1. PtI3 [C2/c]: r²SCAN+rVV10 average volume per atom 33.2 Å^3/atom
2. ordered TiS0.5Se1.5 [P2/m]: rVV10 average volume per atom 22.1 Å^3/atom